First-principles data

Formula & Symmetry & Theory & Result \\
\hline
Ca2Ir3O8 & R-3m & r2SCAN meta-GGA & closest Ir–O contact distance 2.00 Å; closest Ca–O contact distance 2.31 Å \\
Rb$_2$PbGeCl$_6$ & P1 & r2SCAN+SOC & valence-band spin splitting 0.00 meV; VB spin-splitting coefficient α 0.26 eV Å; CB spin splitting 14 meV; CB spin-splitting coefficient α 0.37 eV Å \\